Calculated properties

PBEsol run on YGa2 in #191 finished: cell volume (3 atoms) = 60.63 Å³
PBEsol run on TaPtSi2 in #31 finished: cell volume (Z = 2) = 124.5 Å³, volume per atom = 15.57 Å³
r2SCAN+rVV10 run on Ca3BiBr3 in #221 finished: unit cell volume (Z = 1) = 228.1 Å³, volume per atom = 32.59 Å³
LDA run on In3GaSbAs3 in #6 finished: unit cell volume (8 atoms) = 216.2 Å³
PBEsol run on CsCl-type CaPd in #221 finished: unit cell volume (2 atoms) = 41.82 Å³
PBEsol run on BaNiO3 in #186 finished: volume of the unit cell = 129.5 Å³, number of formula units Z = 2
PBE run on zinc-blende SiGe in #216 finished: unit cell volume = 176.9 Å³, number of formula units Z = 4, volume per atom = 22.11 Å³
PBEsol run on Ta5Fe in P4/mmm finished: unit cell volume = 98.38 Å³, number of formula units Z = 1, volume per atom = 16.40 Å³
r2SCAN run on CaAlSi4 in #166 finished: cell volume (hexagonal axes, Z = 6) = 754.2 Å³
SevenNet-l3i5 (machine-learned potential) run on MoWO5 in Amm2 finished: conventional cell volume = 199.0 Å³, number of atoms in the cell = 14
r2SCAN run on BaPtSn2Sb in #107 finished: unit cell volume (Z = 2) = 274.2 Å³, volume per atom = 27.42 Å³
r2SCAN run on Ca5Pd2 in C2/c finished: volume of the unit cell = 842.5 Å³, number of formula units Z = 4